First-principles data

When La6FeAu2 (P21/c) is calculated with r2SCAN, the volume per atom is 31.2 Å³ per atom.
When ZrNiGe (Pnma) (+1% uniaxial strain along [010]) is calculated with MACE-MPA-0 (machine-learned potential), the strain energy per atom is 0.571 meV/atom and the uniaxial tensile stress (negative in compression) is 1.125 GPa.
When In2SbAsS6 (Pmn21) is calculated with r2SCAN, the hole eff. mass (directional harmonic avg.) is 1.035 mₑ, the Hill shear modulus is 11.48 GPa, the polycrystalline Young's modulus (Hill) is 29.51 GPa, the Poisson's ratio (Voigt–Reuss–Hill average) is 0.285 and the polycrystalline longitudinal elastic wave velocity vl is 3.026 km/s.
We ran r2SCAN on Sr3PtAu2 (Cmmm) and found that its spectral extent of optical hyperbolicity is 0.00 eV and its average interband contribution to Im(ε) in the 800–2500 nm range is 4.7.
When substitutional Mg on the Sc site in ScAlN2 (Pmc21) is calculated with DD-RSH-CAM (remark: further charges may be stable), the trap level Et − Ev (0/-) is 0.98 eV and the trap depth Ec − Et (0/-) is 3.72 eV.
When Li10Zn4O9 (P42/nmc) is calculated with r2SCAN shifted to the HSE06 gap, the energy at which direct absorption first reaches 1 per micrometre is 4.16 eV, the theoretical onset–gap separation (E_onset − E_gap) is 0.03 eV, the energy at which direct absorption first reaches 10 per micrometre is 4.81 eV, the α at 589 nm (direct transitions only) is 0.00 per μm and the photovoltaic efficiency limit of a 0.5 μm film from direct optical transitions is 0.0 %.
When Sr2NiPdB2N2 (P-4m2) is calculated with PBEsol, the elastic shear modulus is 60 GPa and the elastic modulus is 155 GPa.
We ran r2SCAN on Eu3In2O7 (Cmc21) and found that its per-atom electron population of the occupied Eu(5d) states is 1.1, its occupied Eu 5d band centre relative to EF is -3.75 eV, its per-atom electron population of the occupied Eu(4f) states is 6.4, its occupied Eu 4f band centre relative to EF is -0.92 eV, its per-atom electron population of the occupied In(5s) states is 0.5 and its occupied In 5s band centre relative to EF is -6.27 eV.
We ran r2SCAN shifted to the HSE06 gap on Cs2Zn3PuF12 (R-3m) and found that its energy at which direct absorption first reaches 1 per micrometre is 4.19 eV, its theoretical onset–gap separation (E_onset − E_gap) is 1.22 eV, its energy at which direct absorption first reaches 10 per micrometre is 5.80 eV, its α at 589 nm (direct transitions only) is 0.00 per μm and its photovoltaic efficiency limit of a 0.5 μm film from direct optical transitions is 0.4 %.
We ran PBEsol on Sc6Sn2O (P-3m1) and found that its DOS within ~0.4 eV of EF is 1.080 states/eV per atom.
When NaBiSe2 (R-3m) is calculated with LDA, the theoretical band gap is 1.00 eV.
We ran WC on substitutional Ti on the Rh site (12-fold site) in Rh2Al5 (P63/mmc) (1 of 8 replaced) and found that its DOS within ~0.4 eV of EF is 0.337 states/eV per atom.